Crystal	Space group	Theory	Volume of the unit cell (Z = 4) [Å³]
tungsten cobalt silicide (WCoSi)	Pnma	r²SCAN	148.3